According to r²SCAN+rVV10, Bi1 Gd1 I2 O2 in P4mm has a ΔE_hull of 12 meV per atom, a crystal binding energy relative to isolated atoms of 4.61 eV per atom, a ρ of 7.43 g cm⁻³ and a spin-orbit-corrected formation energy per atom of -1.958 eV per atom.
At the r2SCAN meta-GGA level, Ca2 P1 in R3̄m shows a bulk elastic modulus of 21 GPa.
According to r2SCAN meta-GGA, Ti4Nb3In in P4/mmm has an absolute value of eQV_zz/h at the indium nucleus of 6.24 MHz and a highest nuclear quadrupole resonance frequency of indium of 1.04 MHz.
At the r2SCAN meta-GGA level, Na₃Li(SO₄)₂·6H₂O in R3c shows an elastic stiffness coefficient c33 of 59.2 GPa, an elastic stiffness coefficient c44 of 14.7 GPa and an elastic stiffness coefficient c66 of 17.7 GPa.